Computed values

## Ni$_2$AuZn$_4$ in I4/mmm
r2SCAN results
quadrupole coupling size (Zn): 19.4 MHz
highest NQR line (Zn): 5.80 MHz